- scandium zirconium sulfide Sc2Zr3S7 [P-1]: r²SCAN, for the best-conducting or the mean polarisation (remark: above a zero of ε1 at 2.03 eV that is too damped to count) Epl of the lowest plasmon mode (best-conducting or average polarization) 20.04 eV
- lead lanthanum oxide PbLa2O5 [Imm2], temperature: 300: Boltzmann equation in PET-MAD, on a structure that the potential relaxed and DFT didn't relative weight of the Wigner coherence term in κ_lat at 300 K (BTE with an ML interatomic potential) 9 %, fraction of the scattering of heat-carrying phonons arising from four-phonon (4ph) processes at 300 K in a Boltzmann transport calculation with a machine learning interatomic potential (MLIP) 5 %, phonon mean free path at 50% cumulative lattice thermal conductivity at 300 K (BTE, machine-learning potential) 22.1 nm
- LaAcPt2Si2 [P-6m2]: DFT-PBEsol E_f -1.08 eV atom⁻¹
- KLi2WO3F3 [P3]: r²SCAN+rVV10 calculated density 4.03 g/cc, energy relative to competing phases 70 meV per atom, cohesive energy (E_coh) 5.14 eV atom⁻¹
- Y-Pd-Cu compound Y2PdCu [Fm-3m]: DFT-PBE E_f -0.56 eV atom⁻¹
- osmium carbide OsC2 [Pmmn]: PET-OMAD-S (machine-learned potential) E_f 0.95 eV atom⁻¹
- strontium hafnium nitride SrHf2N3 [P-3m1]: r²SCAN+rVV10 minimum ħω_p over polarizations 4.23 eV, solar absorptivity of a planar surface 47 %, −ε′/ε″ (633 nm) 0.17, reflectance at 633 nm 26 %, reflectivity difference ΔR between polarisations at λ = 633 nm 40 points
- strontium lanthanum aluminum telluride SrLa3AlTe3 [Pm-3m]: r²SCAN+rVV10 calculated density 5.53 g/cc, energy relative to competing phases 50 meV per atom, cohesive energy (E_coh) 4.73 eV atom⁻¹, electronic density of states at the Fermi level N(EF) 0.23 per eV per atom
- B2 ScAg [Pm-3m]: DFT-PBE DOS within ~0.2 eV of EF 0.870 states/eV per atom, mean Fermi speed 4.298 10⁵ m/s, free-carrier plasma energy averaged over all directions 4.767 eV, bulk resistivity × MFP, directional mean 10.93 10⁻¹⁶ Ω m²
- MgI2 [P63/mmc]: HSE06@PBE calculated smallest valence-to-conduction band gap at the same k-point 2.588 eV
- sodium aluminum arsenide Na3AlAs2 [Ibam]: r²SCAN+rVV10 (remark: without LO-TO splitting) ω_max(Γ) 361 1/cm
- Zn2TlSbTe4 [P-3m1]: hybrid DFT (HSE06) calculated direct gap Eg^dir 1.27 eV, calculated Eg^SOC 0.83 eV
- indium gallium aluminum phosphide InGa2AlP4 [P-4m2]: PET-OMAD-S (machine-learned potential) elastic stiffness coefficient c44 49.51 GPa, polycrystalline Poisson's ratio ν (Hill average) 0.283, empirical-model Hv 5.761 GPa, polycrystalline longitudinal elastic wave velocity vl 5.672 km/s, isotropic aggregate VS 3.120 km/s, Debye temperature ΘD from the average sound velocity 372.6 K
- thallium copper fluoride Tl4Cu3F12 [R-3]: DFT (r2SCAN) maximum local magnetic moment 0.72 μ_B, μ_0M_s 0.00 T, energetic preference for ferromagnetism over the lowest-lying alternative ordering -9 meV per magnetic atom
- molybdenum bromide MoBr3 [Pmmn]: r²SCAN+rVV10 calculated density 4.86 g/cc, cohesive energy (E_coh) 3.38 eV atom⁻¹ [observed: MoBr3 (hexagonal, P63/mcm): density 4.89 g/cm³ (298 K)]
- cesium lead rhenium oxide CsPb2ReO6 [P21/m]: DFT (r2SCAN) calculated density 6.10 g/cc, energy relative to competing phases 50 meV per atom, cohesive energy (E_coh) 4.77 eV atom⁻¹
- La-Ir-In-Sn compound LaIrInSn2 [P4/nmm]: DFT (r2SCAN) net magnetic moment μ 0.00 μB per atom
- NbS2Cl2 [Cmce]: r²SCAN+rVV10 calculated density 3.47 g/cc, energy relative to competing phases -51 meV per atom, cohesive energy (E_coh) 4.39 eV atom⁻¹ [observed: NbS2Cl2 (monoclinic, C2/m): density 3.45 g/cm³ (X-ray density)]
- Ge in Si(001) at +2% strain under As at Δμ = −0.1 eV: VASP (PBE) surface energy (E_surf) 0.484 J/m2, Δμ at which the surface clears -0.836 eV, mean surface stress ⟨f⟩ 1.72 N/m, margin to a phase boundary 0.72 eV, segregation energy ΔE_seg -0.0869 eV
- HfTiN2 [P4/mmm], 1 + 1 superlattice: PET-MAD-S 1.6 (machine-learned potential) V/N 10.7 Å³ per atom
- Cu-Rh compound CuRh [P4/mmm]: DFT-PBEsol calculated density 10.96 g/cc, average nearest-neighbor distance 2.605 Å, average bond length from Rh to its 12 closest atoms 2.613 Å, average bond length from Cu to its 12 closest atoms 2.613 Å
- V4AlGeC2 [P-6m2]: DFT (r2SCAN) net magnetic moment μ 0.00 μB per atom
- CuTeI [P4122]: hybrid DFT (HSE06) calculated E_gap 1.61 eV [observed: CuTeI (I41/amd): optical gap 1.4 eV (single crystal, 298 K, spectral reflectance)]
- barium rhodium phosphide BaRh2P2 [I4/mmm]: DFT (r2SCAN) solar absorptivity of a planar surface 53 %, −ε′/ε″ (633 nm) 0.00, reflectance at 633 nm 39 %, T_vis (10 nm film) 42 %
- gypsum (CaSO4·2H2O): DFT (r2SCAN) net magnetic moment μ 0.00 μB per atom
- shandite Sn2Rh3S2 [R-3m]: DFT (LDA) DOS within ~0.2 eV of EF 0.566 states/eV per atom
- CdGeN2 [R3m]: PET-OMAD-S (machine-learned potential) E_f 0.20 eV atom⁻¹
- alpha-Hg3S2Cl2 [I213]: r²SCAN+rVV10 net magnetic moment μ 0.00 μB per atom
- yttrium rhodium boride Y2Rh5B2 [R-3m], non-spin-polarized: DFT (r2SCAN) V/N 14.7 Å³ per atom
- hafnium niobium carbide HfNbC2 [P4/mmm]: DFT-PBEsol elastic stiffness coefficient c13 106.0 GPa, elastic stiffness coefficient c33 662.1 GPa, elastic stiffness coefficient c44 183.1 GPa, free-carrier plasma energy averaged over all directions 6.135 eV, bare in-plane plasma frequency ωp,ab 5.924 eV, c-axis Drude plasma frequency 6.536 eV
- mercury cadmium sulfide HgCdS2 [R3m], same cell size and shape as HgZnS2: HSE06@PBE calculated smallest valence-to-conduction band gap at the same k-point 1.305 eV
- cesium thallium selenide Cs2Tl4Se3 [P-1]: r²SCAN+rVV10 calculated E_gap 1.29 eV